Computed values

magnesium sulfate (MgSO₄) in I4̄ / DFT (PBEsol) / shear modulus (VRH average): 7.77 GPa / VRH Young's modulus: 18.85 GPa / elastic stiffness coefficient c11: 28.08 GPa / elastic stiffness coefficient c12: -5.98 GPa / elastic stiffness coefficient c13: 8.67 GPa
InAl3N4 in P3m1 / GW (G0W0@PBE) / calculated min. direct gap: 2.588 eV
LuPdAu in I4mm / r2SCAN meta-GGA / magnetic moment: 0.0 μ_B/atom
AgTe₂Y in P4̄2₁m / the study of doping limits (r²SCAN+rVV10, against HSE06's band edges) / n-type doping limit (E_CBM − EF): 0.56 eV / VBM-referenced Fermi energy at the hole-doping limit: -0.13 eV
Cs3S4I9 in P2, gap: HSE06, wavelength: 589, thickness: 500 / an independent-particle absorption spectrum (r²SCAN+rVV10, shifted to HSE06's gap) / calculated absorption onset relative to the band gap: 0.02 eV / RI at 589 nm: 2.40 / birefringence Δn at 589 nm: 0.896
WVSeSTe2 in P3m1, 1 + 1 superlattice / vdW-DF-C09 / magnetic moment: 0.1 μ_B/atom
Nb₃O₈W in Cmmm, +1% biaxial strain in the (010) plane / r2SCAN meta-GGA / a-axis length: 7.056 angstrom / unit cell dimension b: 6.991 angstrom / c-axis lattice parameter: 5.755 angstrom / ρ_calc: 6.908 g/cm^3 / mean nearest-neighbor separation: 2.009 angstrom / shortest Nb–neighbor distance in the first coordination shell: 2.026 angstrom
hexagonal diamond silicon / rSCAN / hole eff. mass (directional harmonic avg.): 0.250 m_e; vs experiment: Si (Fd-3m): hole mass 0.49 m_e (300 K)